DFT results

Ti2GeSi3 in Pmmn, dilute S solute
functional: r2SCAN
remark: it replaces Ge; with a chemical potential of 0.0 eV for the replaced atom
enthalpy of dissolution of the solute from its elemental form: 0.45 eV